DFT results

LDA run on CsLaS2O8 (P-3m1) finished: unit cell volume = 220.4 Å³, number of atoms in the cell = 12
r2SCAN run on Au4ZnIn2Sn3 (P3m1, No. 156) finished: conventional cell volume = 227.1 Å³, number of atoms in the cell = 10
WC run on LiYS2 (R-3m, No. 166) finished: unit-cell volume (hexagonal axes) = 237.4 Å³, number of atoms in the cell = 12, volume per atom = 19.78 Å³
r2SCAN run on NiCuZn2 (P4/mmm, No. 123) finished: cell volume V = 48.12 Å³, number of formula units Z = 1
r2SCAN run on Nb14MoAl (P4/mmm, No. 123) finished: unit-cell volume = 283.8 Å³, number of formula units Z = 1
PBEsol run on Mg6CdAl (P4/mmm) finished: conventional cell volume = 167.6 Å³, number of formula units Z = 1
LDA run on ordered Zr0.5Hf0.5O2 (I-4m2, No. 119) finished: unit cell volume = 165.0 Å³, number of atoms in the cell = 12
r2SCANh run on K2NaGaAs2 (Ibam, No. 72) finished: cell volume V (24 atoms) = 654.5 Å³
PBEsol run on B4PAsSb2 (I-42m, No. 121) finished: cell volume V (16 atoms) = 240.5 Å³
PBE run on InScO3 (R3c, No. 161) finished: volume of the unit cell (hexagonal axes, Z = 6) = 376.0 Å³
r2SCAN run on LaMg2Cu2Sn2 (R-3m, No. 166) finished: cell volume (hexagonal axes) = 461.6 Å³, number of formula units Z = 3, volume per atom = 21.98 Å³
r2SCAN run on BaCaTi2O6 (P4/mmm) finished: cell volume (10 atoms) = 120.8 Å³
PBE run on Al3AsSb2 (Imm2, No. 44) finished: unit cell volume = 335.5 Å³, number of formula units Z = 2, volume per atom = 27.96 Å³
PBEsol run on MgSc2SeS2Te (P1, No. 1) finished: cell volume V = 200.1 Å³, number of atoms in the cell = 7
PBE run on RuNiCuAl2 (I4mm) finished: unit cell volume (10 atoms) = 131.2 Å³, volume per atom = 13.12 Å³
LDA run on Ba3P (P6_3/mcm, No. 193) finished: cell volume V = 406.5 Å³, number of atoms in the cell = 8